First-principles data

formula, space group, case, theory, remark, result, lab value
AuCu3-type ScGa3, -, -, r2SCAN, -, "root-mean-square Fermi speed ⟨v_F²⟩^(1/2) 8.78 10⁵ m/s; Drude plasma frequency for E ∥ a 7.16 eV; ω_p,b 7.16 eV; plasma frequency along the c axis 7.16 eV", -
C16H12FeO2Se, No. 2, -, HSE06, -, computed lowest direct bandgap 2.75 eV; computed band gap including spin-orbit coupling 2.73 eV, -
Ga1 Pt1 Sr1, No. 194, -, r2SCAN, -, electric field gradient V_zz at Sr -5.17 ×10²¹ V/m²; strontium electric field gradient (EFG) asymmetry parameter 0.00; absolute value of the nuclear quadrupole coupling constant of strontium 38.1 MHz; highest zero-field quadrupole resonance frequency of the Sr nuclei 6.35 MHz; electric field gradient V_zz at Ga 12.9 ×10²¹ V/m²; gallium electric field gradient (EFG) asymmetry parameter 0.00, -
As4 In2 Sn1 Zn1, No. 121, conduction electrons, r²SCAN with spin–orbit coupling, "The undoped crystal's own electrons and holes change the coefficient by 10 μV/K or more up to 10¹⁸ per cm³ at 600 K and up to 10¹⁸ at 900 K, and the second set's often at heavier doping and lower temperature too. Those values hang on the gap, and on giving electrons and holes the same relaxation time. r2SCAN usually makes a gap too narrow. HSE06 gives these bands a gap of 0.49 eV", 600 K Seebeck coefficient when doped to 1e+18 carriers per cubic centimeter -123 uV/K; 600 K Seebeck coefficient when doped to 1e+19 carriers per cubic centimeter -67 uV/K, -
Li6PO5Br, F-43m, -, LDA, -, conduction-band effective mass 0.55 m_e, -
zincblende aluminum phosphide, No. 216, -, r2SCAN, -, mean linear CTE at 300 K 3.5 ppm/K; mean α_L (300–1000 K) 4.5 ppm/K; fully quasi-harmonic thermal expansion coefficient at 300 K 3.5 ppm/K; thermodynamic Gruneisen parameter (300 K) 0.56; (∂P/∂T)_V at 300 K 0.92 MPa/K; zero-point volume expansion 0.49 % of volume, linear thermal expansion coefficient 4.5 10⁻⁶/K (zinc blende)
O9 Sr4 Ta2, No. 165, -, r2SCAN, without LO-TO splitting, highest phonon wavenumber at q = 0 (without LO–TO splitting) 758 cm⁻¹, -
Na2Te(110) with a Cs2PtCl6(110) overlayer, -, -, r²SCAN+rVV10, -, work of separation 0.30 J m⁻²; shortest interatomic distance across the interface 2.97 Å; interfacial dipole shift 0.82 eV, -